Calculated properties

When Sr3Nb2O8 (space group R-3m) is calculated with LDA (remark: doubtful: it includes the strain energy of another functional's geometry), the ΔHf is -3.3 eV/atom.
When TeO2 (space group C2/c) is calculated with RPA@r2SCAN, the ΔHf is -1.1 eV/atom. As measured, TeO2 (P41212) has a formation enthalpy of -77.1 kcal/mol (298 K).